Computed values

| crystal | symmetry | theory | V/N [Å3/atom] |
|---|---|---|---|
| orthorhombic Gd2B3C2 | Cmmm, #65 | DFT (PBEsol) | 12.1 |